A15 Mo₃Pt; DFT-LDA; volume of the conventional unit cell 119.1 Å³; number of formula units Z 2